Computed values

Formula	Space group	Method	Result
Hf3Si	Pm-3m, No. 221	LDA	volume of the unit cell (4 atoms) 72.69 Å³
Ca2ZrHfO6	R3m, No. 160	PBE	volume of the unit cell (hexagonal axes) 427.3 Å³; number of formula units Z 3
Ti2CoAl2	I4mm	HSE06	volume of the unit cell (10 atoms) 143.5 Å³
HgZn4S2Te3	Cm, No. 8	CHGNet 0.3.0+D3(BJ) (machine-learned potential)	volume of the unit cell 514.6 Å³; number of atoms in the cell 20; volume per atom 25.73 Å³
Au2InSnBi	C2/m, No. 12	r2SCAN+rVV10	volume of the unit cell (20 atoms) 496.4 Å³; volume per atom 24.82 Å³
CsLiAg2Te2	P-3m1, No. 164	PBEsol	volume of the unit cell 168.2 Å³; number of formula units Z 1; volume per atom 28.04 Å³
MgMnO3 ilmenite	-	PBE	volume of the unit cell (hexagonal axes) 297.3 Å³; number of atoms in the cell 30
CsLaLuF7	Amm2, No. 38	r²SCAN	volume of the unit cell (20 atoms) 378.0 Å³
CsCl-type LiAu	-	CHGNet 0.3.0 (machine-learned potential)	volume of the unit cell 30.79 Å³; number of atoms in the cell 2; volume per atom 15.40 Å³
DyPdTl	P-62m, No. 189	r²SCAN	volume of the unit cell (Z = 3) 197.3 Å³; volume per atom 21.92 Å³
In2Al3P4As	R3m, No. 160	LDA	volume of the unit cell (hexagonal axes) 671.1 Å³; number of atoms in the cell 30; volume per atom 22.37 Å³
Ti3Rh	Cmcm, No. 63	vdW-DF	volume of the unit cell 261.8 Å³; number of atoms in the cell 16
C15 YIr2	Fd-3m, No. 227	PBE	volume of the unit cell (24 atoms) 435.3 Å³
CoCrO(PO4)	Imma, No. 74	r2SCAN+U	volume of the unit cell (Z = 4) 349.8 Å³
Ti3WN5	P3m1, No. 156	r²SCAN	volume of the unit cell (9 atoms) 86.04 Å³
Sc2HfTiAs4	P2/m, No. 10	r²SCAN	volume of the unit cell 156.2 Å³; number of formula units Z 1
TiHg2Cd	P4/mmm, No. 123	r²SCAN	volume of the unit cell 80.44 Å³; number of atoms in the cell 4
Ta5Mo4Fe	P4/mmm, No. 123	r²SCAN	volume of the unit cell (10 atoms) 162.4 Å³
WTiSe2Te2	P-6m2, No. 187	rev-vdW-DF2	volume of the unit cell 140.6 Å³; number of formula units Z 1
MgGaSbS	R3m, No. 160	PBEsol	volume of the unit cell (hexagonal axes, 12 atoms) 311.8 Å³
CaEr3Co7Si7	P4/nmm, No. 129	PBEsol	volume of the unit cell (Z = 2) 527.8 Å³; volume per atom 14.66 Å³
Sr2AlAsO6	Fm-3m, No. 225	SCAN0	volume of the unit cell (40 atoms) 419.3 Å³
CaMg3Se4	Pm-3m, No. 221	PET-OMAD-S (machine-learned potential)	volume of the unit cell (8 atoms) 173.3 Å³; volume per atom 21.66 Å³
ZnTe	F-43m	vdW-DF-C09	volume of the unit cell 231.7 Å³; number of atoms in the cell 8
YZr2Rh	P4mm	r²SCAN	volume of the unit cell (Z = 1) 88.88 Å³
NiC6	P6/mmm, No. 191	PBEsol	volume of the unit cell 57.06 Å³; number of atoms in the cell 7; volume per atom 8.152 Å³
CrGeN2	P6_3/mmc, No. 194	HSE06	volume of the unit cell (Z = 2) 78.54 Å³
VO2	I4/m, No. 87	r²SCAN	volume of the unit cell 285.4 Å³; number of atoms in the cell 24
Na3CuAl4O8	P1	r²SCAN	volume of the unit cell (16 atoms) 189.9 Å³
ZnHgSe2	P-4m2	LDA	volume of the unit cell (4 atoms) 98.98 Å³; volume per atom 24.74 Å³
AgAl4	R-3m, No. 166	MACE-MPA-0 (machine-learned potential)	volume of the unit cell (hexagonal axes, Z = 3) 250.0 Å³; volume per atom 16.67 Å³
Fe2Rh5Al	Pbam, No. 55	r²SCAN	volume of the unit cell (16 atoms) 216.0 Å³